Computed values

## Co2YLa2 in C2/c
r2SCAN results
energy above hull (E_hull): 124 meV/atom
cohesive energy (E_coh): 4.25 eV atom⁻¹
D(E_F): 0.68 per eV per atom
band-structure Sommerfeld coefficient γ_band: 8.00 mJ/(mol K²)
ρ: 6.34 g/cc

## AuCu5Ge in Cmmm
r2SCAN results
energy above hull (E_hull): 103 meV/atom
cohesive energy (E_coh): 3.75 eV atom⁻¹
D(E_F): 0.36 per eV per atom
band-structure Sommerfeld coefficient γ_band: 5.95 mJ/(mol K²)
ρ: 9.97 g/cc
heat of formation with spin-orbit effects included: 0.074 eV atom⁻¹